Simulation summary

MS0 gives trigonal beryllium mercury zinc sulfide (Be3Hg2ZnS6) (P3m1) a volume of the unit cell (12 atoms) of 223.9 Å³.

vdW-DF3-opt2 gives orthorhombic PtSiGe (Pmn2_1) a cell volume V (6 atoms) of 101.6 Å³.

DFT-r2SCAN predicts that tetragonal yttrium titanium ruthenium silicide (Y4Ti3RuSi4) (P-42m) has a volume of the unit cell of 238.6 Å³ and a number of formula units Z of 1.

DFT-r2SCAN gives tetragonal Li3NbSiN4 (I-4) a unit cell volume (Z = 2) of 203.9 Å³.

r2SCAN+rVV10 predicts that Cs2LiCuMg2Te4 (C222) has a unit cell volume (20 atoms) of 640.2 Å³ and a volume per atom of 32.01 Å³.

GFN1-xTB (tight binding) predicts that 3C-gallium phosphide has a unit-cell volume of 180.2 Å³ and a number of atoms in the cell of 8.

HISS predicts that tetragonal zirconium germanide (Zr2Ge) (I4/mcm) has a unit-cell volume (Z = 4) of 237.9 Å³.

DFT-r2SCAN gives β-cristobalite silica (I-42d) a unit-cell volume (Z = 4) of 180.4 Å³.

DFT-r2SCAN predicts that tetragonal Mn2CoAl intermetallic (P4mm) has a unit cell volume of 51.20 Å³, a number of formula units Z of 1 and a volume per atom of 12.80 Å³.

DFT-r2SCAN gives orthorhombic barium aluminum indium oxide (Ba3AlInO6) (Cmcm) a unit cell volume of 702.3 Å³ and a number of formula units Z of 4.

CHGNet 0.3.0 (machine-learned potential) predicts that LaVO3 (Pnma) has a cell volume of 253.4 Å³ and a number of formula units Z of 4.

WC gives NbTaC2 (P4/mmm) a volume of the unit cell (4 atoms) of 44.18 Å³.